Computed values

CTa2Zr [Cmmm, orthorhombic] by vdW-DF-cx → volume of the unit cell (8 atoms) 128.0 Å³, volume per atom 16.00 Å³
Cu2ZnSiSe2Te2 [Fmm2] by PBEsol+U → volume of the unit cell 745.6 Å³, number of formula units Z 4
Rh2SnV [I4/mmm, tetragonal] by DFT-LDA → volume of the unit cell 115.5 Å³, number of atoms in the cell 8
CdLa2SiO6 [R-3] by HSE06 hybrid DFT → volume of the unit cell (hexagonal axes, Z = 3) 368.1 Å³
Ag2BiCs4P [Amm2, orthorhombic] by MACE-MPA-0 (machine-learned potential) → volume of the unit cell (Z = 2) 653.2 Å³
Sc3P2Se [Immm] by OFR2 → volume of the unit cell 226.9 Å³, number of formula units Z 2, volume per atom 18.91 Å³
Mn4Ni3Cu3Al2 [P-6m2] by r2SCAN meta-GGA → volume of the unit cell 154.1 Å³, number of formula units Z 1
C2InPTi4 [P-6m2, hexagonal] by PET-OMat-S (machine-learned potential) → volume of the unit cell (Z = 1) 111.4 Å³
Mg2Cu2Ga3 [C2/m] by DFT (PBEsol) → volume of the unit cell (14 atoms) 223.7 Å³, volume per atom 15.98 Å³
AlGaO6Sc2 [R3, rhombohedral] by DFT (PBE) → volume of the unit cell (hexagonal axes, 30 atoms) 320.1 Å³
B3Cr4Re2 [I4/mcm, tetragonal] by r2SCAN meta-GGA → volume of the unit cell (36 atoms) 366.8 Å³, volume per atom 10.19 Å³
AgF6KTi [P312, trigonal] by HSE06 hybrid DFT → volume of the unit cell (Z = 1) 162.4 Å³
ScTaCoSi2 [C2/m] by PET-OMat-S (machine-learned potential) → volume of the unit cell (20 atoms) 297.4 Å³
BaCl6KV [P-31c, trigonal] by r2SCAN+U+rVV10 → volume of the unit cell 532.8 Å³, number of atoms in the cell 18
MgScZr [I4mm, tetragonal] by DFT (PBEsol) → volume of the unit cell 135.4 Å³, number of atoms in the cell 6
cubic Hf3N4 [I-43d, cubic] by DFT (PBEsol) → volume of the unit cell (Z = 4) 294.3 Å³, volume per atom 10.51 Å³
Cu4In2ScTi [I4mm, tetragonal] by r2SCAN meta-GGA → volume of the unit cell (32 atoms) 512.4 Å³
D019 Mn3Ga [P63/mmc] by r2SCAN meta-GGA → volume of the unit cell 116.2 Å³, number of formula units Z 2
Ga2SSe2 [Cm, monoclinic] by DFT (PBEsol) (remark: doubtful: it relaxed to a cell whose proportions differ from the given one's by over 8%) → volume of the unit cell 236.6 Å³, number of atoms in the cell 10
As4Ca4Sn [Cc, monoclinic] by r2SCAN meta-GGA → volume of the unit cell (Z = 4) 973.4 Å³
CdSb2O6 [P63/mcm] by r2SCAN meta-GGA → volume of the unit cell 236.7 Å³, number of atoms in the cell 18
HfIrNi2Ge2 [P4mm] by SevenNet-0 (machine-learned potential) → volume of the unit cell 86.69 Å³, number of atoms in the cell 6
Al2GaGeIr4K [P4/nmm, tetragonal] by r2SCAN+rVV10 → volume of the unit cell 302.0 Å³, number of atoms in the cell 18, volume per atom 16.78 Å³
MoO6RbTa [Imma, orthorhombic] by r2SCAN meta-GGA → volume of the unit cell (Z = 4) 554.8 Å³, volume per atom 15.41 Å³